Q: What does PET-OMAD-S (machine-learned potential) give for monoclinic hafnium zinc cobalt nitride Hf6Zn5CoN2 (Cm) (close pair)?
A: The E_int of the pair (< 0 for attraction) is 0.226 eV.

Q: What does PBEsol give for triclinic Al21Si2P10As9 (P1) (middle pair) (remark: doubtful)?
A: The E_int of the pair (< 0 for attraction) is -0.068 eV.